| Formula | Symmetry | Case | Functional | Remark | Result |
|---|---|---|---|---|---|
| ZrIr | Cmcm | - | r2SCAN meta-GGA | - | Zr 4d PDOS at E_F (states/eV/Zr atom) 0.71; Ir 5d PDOS at E_F (states/eV/Ir atom) 0.28 |
| KB6 | Pm-3m | - | DFT (PBEsol) | - | cell volume per atom 11 Å³ per atom |
| Y8ZnAl2 | C2/m | - | r2SCAN meta-GGA | - | plasma energy 1.61 eV; square root of the mean-square Fermi velocity 1.92 ×10⁵ m/s; product of electrical resistivity ρ and carrier mean free path λ 41.3 ×10⁻¹⁶ Ω m²; smallest principal plasma frequency 1.42 eV; ω_p,max 1.70 eV; ρλ along the most favorable axis 36.0 ×10⁻¹⁶ Ω m² |
| MnIn3Br5 | I4/mcm | - | r2SCAN+U+rVV10 | - | avg. Bader vol. (Mn) 14.3 Å³; avg. Bader vol. (In) 28.5 Å³; avg. Bader vol. (Br) 35.0 Å³ |
| Y6GeTe3S2 | C2/m | - | r2SCAN+rVV10 | - | Y 4d PDOS at E_F (states/eV/Y atom) 0.62; Ge 4s PDOS at E_F (states/eV/Ge atom) 0.006; Ge 4p PDOS at E_F (states/eV/Ge atom) 0.11; Te 5s PDOS at E_F (states/eV/Te atom) 0.005; Te 5p PDOS at E_F (states/eV/Te atom) 0.086; S 3p PDOS at E_F (states/eV/S atom) 0.045 |
| Fm-3m Au(110) on Pnma Sb2Se3(100) | - | - | r2SCAN+rVV10 | this method failed a lab check: work of separation | W_sep 0.84 J m-2 |
| CsAs | P-62m | - | r2SCAN+rVV10 | - | ΔE(VB1–VB2) 0.02 eV |
| CaZn2Ti2O7 | Imm2 | 300 K | r2SCAN meta-GGA | - | frequency below which phonons contribute 50% of κ_L 70 1/cm; frequency below which phonons contribute 90% of κ_L 236 1/cm |
| CdBeSe2 | Cm | - | r2SCAN meta-GGA | - | isochoric specific heat capacity (298 K) 0.319 kJ/(kg K) |
| AgCu2SbS4 | I-42m | - | r2SCAN with spin–orbit coupling | The undoped crystal's own electrons and holes change the coefficient by 10 μV/K or more up to 10¹⁹ per cm³ at 300 K, up to 10²⁰ at 600 K and up to 10²⁰ at 900 K, and the second set's often at heavier doping and lower temperature too. Those values, of which some even have their sign reversed, hang on the gap, and on giving electrons and holes the same relaxation time. r2SCAN usually makes a gap too narrow. HSE06 gives these bands a gap of 0.72 eV | a-axis electrical conductivity per relaxation time σ/τ of the undoped material at room temperature 0.34 ×10¹⁸ per Ω m s; a-axis electrical conductivity per relaxation time σ/τ of the undoped material at 600 K 1.3 ×10¹⁸ per Ω m s; a-axis electrical conductivity per relaxation time σ/τ of the undoped material at 900 K 3.3 ×10¹⁸ per Ω m s; intrinsic electrical conductivity in the c direction divided by the relaxation time at room temperature 0.75 ×10¹⁸ per Ω m s; intrinsic electrical conductivity in the c direction divided by the relaxation time at 600 K 2.0 ×10¹⁸ per Ω m s; intrinsic electrical conductivity in the c direction divided by the relaxation time at 900 K 3.8 ×10¹⁸ per Ω m s |
| Mn2InPaO6 | R3 | - | r2SCAN+U shifted to the HSE06 gap | - | long-wavelength index of refraction 2.03; high-frequency relative permittivity 4.12; optical constant n at 589 nm 2.08; Δn(λ → ∞) 0.033; optical birefringence at 589 nm 0.037; V-number 29 |
| Tl2PbBr2F2 | I4/mmm | - | r2SCAN+rVV10 shifted to the HSE06 gap | - | long-wavelength index of refraction 2.13; high-frequency relative permittivity 4.55; optical constant n at 589 nm 2.23; Δn(λ → ∞) 0.192; optical birefringence at 589 nm 0.238; V-number 15 |
| La5Sn3S | P63/mcm | - | r2SCAN meta-GGA | - | calculated VBM–CBM gap 0.0 eV |
| LiInHfZrS6(001) | C2/c | - | r2SCAN+rVV10 | - | valence band maximum below the vacuum level 6.2 eV |
| Cu2WO4 | P-1 | - | r2SCAN with spin–orbit coupling | The undoped crystal's own electrons and holes change the coefficient by 10 μV/K or more up to 10¹⁹ per cm³ at 900 K, and the second set's often at heavier doping and lower temperature too. Those values, of which some even have their sign reversed, hang on the gap, and on giving electrons and holes the same relaxation time. r2SCAN usually makes a gap too narrow. HSE06 gives these bands a gap of 2.29 eV; The holes are so heavy that they may hop rather than move in bands, which the calculation assumes | σ/τ (undoped, best-conducting axis, 600 K) 7e-05 ×10¹⁸ per Ω m s; σ/τ (undoped, best-conducting axis, 900 K) 0.0059 ×10¹⁸ per Ω m s; undoped electrical conductivity over relaxation time along the second principal axis at 600 K 4.6e-05 ×10¹⁸ per Ω m s; undoped electrical conductivity over relaxation time along the second principal axis at 900 K 0.0030 ×10¹⁸ per Ω m s; undoped σ/τ along the least conducting axis at 600 K 2.7e-05 ×10¹⁸ per Ω m s; undoped σ/τ along the least conducting axis at 900 K 0.0019 ×10¹⁸ per Ω m s |
| Mn4GaC2 | Cmcm | - | r2SCAN meta-GGA | - | electron occupation of the 3d subshell per manganese atom 5.6; manganese 3d band centre (filled states only, Fermi level at zero) -2.74 eV; electron occupation of the 4s subshell per gallium atom 1.3; gallium 4s band centre (filled states only, Fermi level at zero) -7.40 eV; electron occupation of the 4p subshell per gallium atom 2.6; gallium 4p band centre (filled states only, Fermi level at zero) -3.41 eV |
| Cu2MgSe2 | P21 | - | r2SCAN meta-GGA | - | hole mass along the b-axis 0.25 m₀; effective mass of holes in the a direction 13 m₀ |
| ZrSnTe | P4/nmm | - | r2SCAN meta-GGA | doubtful | electrical resistivity at 300 K 33 uOhm cm |
| Na2BSO4F3 | P-1 | at 300 K | r2SCAN meta-GGA | - | frequency below which phonons contribute 50% of κ_L in 100 nm grains 50 1/cm; frequency below which phonons contribute 90% of κ_L in 100 nm grains 185 1/cm |
| a-Si0.67Ca0.33OxNy (N/(N+O) = 0.18) | - | - | r2SCAN+rVV10 | a learned potential made the glass | harmonic heat capacity at 100 K 0.269 kJ/(kg K); harmonic heat capacity at 150 K 0.420 kJ/(kg K); harmonic heat capacity at 200 K 0.542 kJ/(kg K); harmonic heat capacity at 250 K 0.641 kJ/(kg K); harmonic heat capacity at room temperature 0.722 kJ/(kg K); harmonic heat capacity at 400 K 0.841 kJ/(kg K) |
| antiperovskite Mn3RhN | Pm-3m | - | DFT (PBEsol) | - | current-weighted carrier mean free path ℓ (300 K) 3.6 nm; unsigned degree of spin polarization of the electric current 0.0 % |
| Tl2BaPaCl8 | Pmmm | - | r2SCAN+rVV10 | - | electron effective mass for density of states calculations 14 m₀; CB effective density of states at room temperature 1.4e+21 cm⁻³; separation between the lowest conduction band and the next one of the same spin 0.06 eV; hole effective mass 48 m₀; density-of-states mass m_d* for holes 16 m₀; N_v at room temperature 1.6e+21 cm⁻³ |
| Li2NiO6I | R3 | Cu_Ni center, on 1 of 4 sublattice sites | PBEsol+DMFT | - | maximum PM-phase persistent d-shell moment 1.644 μB; largest instantaneous d-shell moment m_inst 1.759 μB |
| K2AcUS4 | P2/m | - | r2SCAN+rVV10 | - | N_v at room temperature 1.5e+20 cm⁻³; valence-band separation E_v1 − E_v2 within the VBM spin channel 0.08 eV; depth of the opposite-spin valence-band top below the VBM 2.75 eV |